First-principles data

ScC2 in C2/m by WC → calculated band gap 0.00 eV
Ca3Ru2O7 in Cmc21 by r2SCAN → rms displacement along one axis at 298 K (Ca) 0.084 Å, rms displacement along one axis at 298 K (Ru) 0.055 Å, rms displacement along one axis at 298 K (O) 0.084 Å
NaHoP4O12 in P21/c by r2SCAN → mean electron mass 0.54 m_e
NbS in P-6m2, at 300 K by r2SCAN → median free path (heat carriers) 70 nm, median speed (heat carriers) 3.3 km/s, median lifetime (heat carriers) 21 ps
KV2I6 in C2/m by a test of r²SCAN+U+rVV10's magnetic order (no splitting calculated) (remark: not an altermagnet) → mean altermagnetic splitting in HSE06 0.000 eV
Mg5Sn2Si2 in Cmce by r2SCAN → energy of formation -0.11 eV/atom
ZrSnF6 in Fm-3m by HSE06 → electronic permittivity 2.21, refractive index 1.49, birefringence 0.000, reflectance below the gap 0.038, electronic polarisability 11.8 Å³ per formula unit
Sr2GeO4 in P-3m1 by r2SCAN → bulk modulus 72 GPa
wolframite-type MgWO4 in P2/c by r2SCAN → energy of formation -2.64 eV/atom; vs experimental value: formation enthalpy -1518 kJ/mol
TlSrTaS4 in P21/m by r²SCAN+rVV10 → gap slope with pressure -59.1 meV/GPa, calculated gap slope with log volume 1.43 eV, calculated least direct gap slope with log volume 1.39 eV, hydrostatic bulk modulus 24.2 GPa
La2BiO2 in I4/mmm, neutral Bi vacancy, Bi-rich by r2SCAN → unrelaxed formation energy 1.50 eV
Cu3SnO5 in P1 by HSE06+D3 → calculated least direct gap 2.64 eV, density 6.82 g/cm³
SrCaInTaO6 in Pc by r2SCAN → calculated band gap 4.67 eV
AgSbF6(100)/SrSe(100) by r²SCAN+rVV10 → work of separation 0.790 J/m², shortest distance across 2.45 Å, interface dipole 0.858 eV
CuNbO3 in P-1 by r2SCAN → energy above hull 82 meV/atom, cohesive energy 5.86 eV/atom, density 5.45 g/cm³
PdAg7 in Fm-3m by r2SCAN → volume 16.9 Å³/atom
Ca2MgRhO6 in P21/c by r2SCAN → mean Bader basin volume (Ca) 11.3 Å³, mean Bader basin volume (Mg) 4.4 Å³, mean Bader basin volume (Rh) 9.4 Å³, mean Bader basin volume (O) 12.9 Å³
(10-11)-oriented Ca3Pt7Al2 surface in R-3m, top layer Pt, then Ca by r2SCAN → work function 3.66 eV
LiZrIrGe in F-43m by r2SCAN → volume 15.3 Å³/atom
SrCa2Si6 in C2/m by r2SCAN → colour CIELAB (L*) 72, colour CIELAB (a*) -2, colour CIELAB (b*) 4, colour CIELAB (C*) 5
langasite-type La3Ga5SnO14, Zn-on-Ga substitution by the study of a defect (r²SCAN, against HSE06's band edges, with one trapped carrier's self-interaction removed) → defect's formation energy in mid-gap, under the growth that favours it 0.87 eV
WMoRu5Ir in Amm2 by PBEsol+DMFT → largest lasting moment of a d shell in the paramagnet 0.098 μB, largest instantaneous moment of a d shell 1.771 μB, mass enhancement of the quasiparticles 1.139
KTaO3 in Pm-3m by RPBE (remark: the highest polar mode's) → TO phonon at Γ 481 cm⁻¹
K2Zn6O7 in P42/mnm by r2SCAN → energy above hull 6 meV/atom, cohesive energy 3.63 eV/atom, density 4.98 g/cm³